Simulation summary

| Compound | Symmetry | Method | Result |
|---|---|---|---|
| Cd2 Hg2 Se1 Te3 | R3m, #160 | DFT-r2SCAN | unit cell volume (hexagonal axes) 809.4 Å³; number of formula units Z 3 |
| Al6 Hg4 Te13 | I-43m, #217 | r2SCAN+rVV10 | conventional cell volume 1718 Å³; number of atoms in the cell 46 |
| Eu1 Na1 O5 Zn3 | R3m, #160 | DFT-r2SCAN | volume of the unit cell (hexagonal axes, 30 atoms) 386.4 Å³ |
| Bi2 O1 S2 | C2/m, #12 | r2SCAN+D3(BJ) | unit cell volume 465.8 Å³; number of atoms in the cell 20; volume per atom 23.29 Å³ |